Simulation summary

- Cd(OH)2 [Cm]: DFT-r2SCAN largest shear thickness coupling k2 22.5 %, largest clamped film e31f 0.69 C/m², largest harvesting figure 6.5 GPa
- NH$_4$LiBeF$_4$ [Pna2$_1$]: DFT-r2SCAN formation energy -2.1 eV/atom